Simulation summary

## Co2MoPt (space group I4/mmm)
GGA-PBEsol results
enthalpy of formation: 0.00 eV atom⁻¹

## Au3Ba2MgZn4 (space group P-4m2)
r²SCAN results
enthalpy of formation: -0.46 eV atom⁻¹

## double perovskite AlCa2NbO6
HSE results
enthalpy of formation: -3.10 eV atom⁻¹

## HfKO3Rb (space group C2/c)
r²SCAN results
enthalpy of formation: -2.70 eV atom⁻¹